| Formula | Space group | Method | Remark | Net moment [μB/formula unit] |
|---|---|---|---|---|
| Ba2AgF7 | P-1 | r2SCAN+rVV10 | - | 0.00 |
| MgZn$_{4}$Te$_{5}$ | I-4 | HSE06 hybrid DFT | - | 0.00 |
| ZrVH$_{4}$ | R-3m | DFT (PBE) | doubtful; another spin order may be lower | 0.98 |
| CoTi3S6 | R-3 | r2SCAN meta-GGA | the magnetic order is undecided | 0.00 |
| Fe6Co | R-3m | r2SCAN meta-GGA | - | 17.5 |
| Ba$_{2}$SbVO$_{6}$ | Fm-3m | DFT (PBE) | another spin order may be lower | 2.0 |
| ThRu | Pnma | r2SCAN meta-GGA | - | 0.00 |
| NiAgPd$_{2}$Au$_{2}$ | P3m1 | SCAN+rVV10 | another spin order may be lower | 0.70 |
| MoMnP | P2$_{1}$/m | r2SCAN meta-GGA | - | 0.00 |
| MgMn$_{2}$Au$_{2}$Sn | Imm2 | DFT (PBEsol) | not the ground state | 7.63 |
| TbScTa$_{2}$O$_{8}$ | P2 | r2SCAN meta-GGA | 4f moments left out | 0.00 |
| CoO | P42/mmc | AM05 | doubtful; other calculations of this phase find no net moment | 0.56 |
| CaMg$_{2}$P$_{2}$ | Pnma | r2SCAN meta-GGA | - | 0.00 |
| Zr$_{3}$GeTe$_{3}$ | R3m | r2SCAN+rVV10 | - | 0.00 |
| MgNi$_{3}$Si$_{2}$O$_{8}$ | P-3m1 | PBE+U | - | 0.00 |
| MgV6O14(OH)2·2H2O | P1 | r2SCAN+U | - | 0.00 |